{"compound": "PbC12N4H10Br2", "space_group": "P-1", "system": "H vacancy, site 2i at 0.16 0.52 0.84, in equilibrium with the phases into which the crystal would decompose", "method": "r2SCAN+rVV10 with HSE06 band edges", "E_form at the VBM (q = +1) [eV]": 0.29}
{"compound": "Sc2Ru4ZnGa", "space_group": "P4/mmm", "method": "r2SCAN", "formation energy from the elements [eV per atom]": -0.33}
{"compound": "In2GeS", "space_group": "I-42d", "method": "r2SCAN", "lattice thermal conductivity along the a axis at 300 K from the Boltzmann transport equation with r2SCAN [W/mK]": 8.14, "κ_lat,b (300 K, BTE, r2SCAN) [W/mK]": 8.14, "lattice thermal conductivity κL in the c direction at 300 K from the phonon BTE with the r2SCAN functional [W/mK]": 7.77, "κ-weighted median phonon MFP (r2SCAN, BTE, 300 K) [nm]": 117.2, "directionally averaged lattice thermal conductivity κl at 300 K for a monoisotopic composition (Peierls–Boltzmann equation, r2SCAN) [W/mK]": 8.12, "four-phonon contribution to the total scattering rate of heat-carrying phonons at 300 K (BTE, r2SCAN) [%]": 20.0}
{"compound": "Al(111)/LiYF4(112) (scheelite structure) interface", "method": "r2SCAN+rVV10", "remark": "this method failed a lab check: a work of adhesion's change between two substrates", "W_sep [J/m²]": 0.35, "effective work of adhesion min(W_sep, 2γ_metal) [J/m²]": 0.35, "Young contact angle θY [deg]": 131}
{"compound": "FeSbO4 (iron antimonate)", "space_group": "Cmmm", "system": "(010) surface plane, outermost layer O, subsurface FeSbO2", "method": "r2SCAN+U", "surface formation energy [J/m²]": 0.65}
{"compound": "TaRuRhGe", "system": "film, in (100) orientation,, roughly 8 angstroms thick", "method": "r2SCAN", "electronic DOS in a window of about ±0.2 eV centered on the Fermi energy [states/eV per atom]": 0.695}
{"compound": "Ni5Pt2Cu", "space_group": "I4/mmm", "method": "r2SCAN", "D(EF) [per eV per atom]": 1.13}
{"compound": "RbTlSnF6", "space_group": "P-31c", "method": "HSE06", "calculated smallest direct band-gap energy Eg,dir [eV]": 5.29, "calculated band gap in the presence of spin-orbit coupling [eV]": 5.01, "calculated SOC-corrected minimum direct gap [eV]": 5.12}
{"compound": "K2C2O4·H2O", "space_group": "C2/c", "method": "r2SCAN", "hull distance [meV per atom]": 46, "cohesive energy (E_coh) [eV per atom]": 4.77, "density [g/cm³]": 2.20}
{"compound": "BeZnGe2P2As2", "space_group": "P1", "method": "TPSS", "remark": "doubtful: it includes the strain energy of another functional's geometry", "formation energy from the elements [eV per atom]": -0.19}
{"compound": "Ag2Ga2Bi", "space_group": "I4/mmm", "method": "r2SCAN", "spectral reflectance R(λ) at 450 nm [%]": 76, "spectral reflectance R(λ) at 550 nm [%]": 75, "spectral reflectance R(λ) at 633 nm [%]": 76, "spectral reflectance R(λ) at 650 nm [%]": 76}
{"compound": "Ag12GaAl6", "space_group": "R-3", "method": "r2SCAN", "resistivity–mean free path product along the worst axis [×10⁻¹⁶ Ω m²]": 15.9}